Calculations on Cmcm NiB(010) on Fm-3m Co(111) with r²SCAN+rVV10 yield a W_sep of 3.54 J/m², a shortest nearest-neighbor distance across the interface of 2.02 Å and a ΔΦ (film relative to the substrate) of -0.0541 eV. With DFT-r2SCAN, we obtain for YScO4 (Cm) (-1% biaxial strain in the (010) plane) a length of lattice vector a of 6.620 Å, a lattice constant b of 3.600 Å, a c of 5.885 Å, a density of 4.711 g cm⁻³, an avg. NN distance rNN of 1.911 Å and a distance from yttrium to the closest atom in its first coordination shell of 2.201 Å.